Simulation summary

KCuZrTe3 in #63, temperature: 300, doping: 20
functional: r²SCAN
calculated bandgap including spin-orbit coupling (negative if the bands overlap): -0.05 eV

LiPmCu2As2 in P-3m1
functional: r²SCAN
remark: 4f levels left out
calculated bandgap including spin-orbit coupling (negative if the bands overlap): -0.73 eV